r2SCAN predicts that VCoRbSe₃ (P2₁/m, #11) has an energy above hull of 17 meV/atom, a cohesive energy of 3.86 eV/atom and a density of 4.87 g/cm³.